DFT results

rhombohedral K5Ag2Se2Cl3 (space group R-3m); rev-vdW-DF2; D_calc: 3.21 g cm⁻³; energy above the convex hull of competing phases: 6 meV/atom
rhombohedral Co3IrO6 (space group R3); r²SCAN+U; D_calc: 7.76 g cm⁻³; energy above the convex hull of competing phases: 119 meV/atom; electronic DOS g(E_F): 0.30 per eV per atom
LuAgAl (space group Pnma); DFT-r2SCAN; D_calc: 8.45 g cm⁻³; energy above the convex hull of competing phases: 28 meV/atom; cohesive energy E_c: 4.00 eV/atom; electronic DOS g(E_F): 0.44 per eV per atom
cubic ScRu2Sn (space group Fm-3m); DFT-r2SCAN; D_calc: 9.33 g cm⁻³; energy above the convex hull of competing phases: -46 meV/atom; electronic DOS g(E_F): 0.90 per eV per atom
rhombohedral Zn2In(BO3)I2 (space group R3); DFT-r2SCAN; D_calc: 4.06 g cm⁻³; energy above the convex hull of competing phases: 8 meV/atom; cohesive energy E_c: 4.02 eV/atom
orthorhombic CuCrO4 (cupric chromate) (space group Cmcm); r²SCAN+U; D_calc: 4.28 g cm⁻³
tetragonal FeW2O6 (space group P4_2/mnm); DFT-r2SCAN; D_calc: 8.76 g cm⁻³; energy above the convex hull of competing phases: 42 meV/atom; cohesive energy E_c: 6.22 eV/atom
tetragonal InPb2Sn2 (space group I4/mmm); r²SCAN+rVV10; D_calc: 9.03 g cm⁻³; cohesive energy E_c: 3.07 eV/atom; electronic DOS g(E_F): 0.486 per eV per atom